First-principles data

C$_{19}$H$_{16}$ClNO in #2
functional: r2SCAN+rVV10 shifted to the HSE06 gap
refractive index at 589 nm (at 32° from a): 1.68
refractive index at 589 nm (at 46° from b): 2.08
refractive index at 589 nm (at 24° from c): 2.40

Rb$_2$Zn$_3$PdF$_{12}$ in #166
functional: r2SCAN shifted to the HSE06 gap
refractive index at 589 nm (across c): 1.65
refractive index at 589 nm (along c): 1.68